rhombohedral GaAl2GeSiAs3 (space group R3m, #160)
functional: r2SCAN
unit-cell volume (hexagonal axes, 24 atoms): 541.0 Å³

wurtzite ZnS (space group P63mc, #186)
functional: BEEF-vdW
cell volume (Z = 2): 81.96 Å³
volume per atom: 20.49 Å³

LaCoIn5 (space group P4/mmm)
functional: optB86b-vdW
volume of the conventional unit cell (7 atoms): 163.4 Å³

orthorhombic Ta2NbSi6 (space group C222, #21)
functional: PBE
volume of the unit cell: 264.9 Å³
number of formula units Z: 2

hexagonal AgBaAs (space group P-6m2, #187)
functional: LDA
cell volume: 78.33 Å³
number of atoms in the cell: 3
volume per atom: 26.11 Å³

LaFe3Si2 (space group P63/mmc)
functional: r2SCAN
cell volume (12 atoms): 196.1 Å³

orthorhombic TbNiAl4 (space group Cmcm, #63)
functional: PBE
conventional cell volume (Z = 4): 416.2 Å³

monoclinic Pb3GeSi8 (space group Cm, #8)
functional: PBEsol
unit cell volume: 585.1 Å³
number of atoms in the cell: 24
volume per atom: 24.38 Å³

rhombohedral Mg2Pd4SnSi (space group R-3m, #166)
functional: r2SCAN
volume of the conventional unit cell (hexagonal axes): 373.9 Å³
number of formula units Z: 3

orthorhombic ZrFeAl4 (space group Cmcm, #63)
functional: r2SCAN
unit cell volume: 388.1 Å³
number of atoms in the cell: 24

Ti2TaAlIr4Pt8 (space group Fmm2)
functional: r2SCAN
cell volume: 951.7 Å³
number of formula units Z: 4
volume per atom: 14.87 Å³

tetragonal ordered CdSe0.5Te0.5 (space group I-42d, #122)
functional: LDA
volume of the conventional unit cell (16 atoms): 487.8 Å³

La4Ag3Cu (space group P4/mmm)
functional: PET-OMAD-S (machine-learned potential)
cell volume V (8 atoms): 205.1 Å³

monoclinic Ba4SnGeP4 (space group P21, #4)
functional: PET-MAD-S 1.6 (machine-learned potential)
cell volume V (20 atoms): 619.1 Å³
volume per atom: 30.96 Å³

W2MoS6 (space group Cm)
functional: r²SCAN+D4
unit cell volume: 327.6 Å³
number of formula units Z: 2

W2ReMo2S6Se4 (space group Cm)
functional: r²SCAN+D3(BJ)
unit cell volume: 571.0 Å³
number of atoms in the cell: 30
volume per atom: 19.03 Å³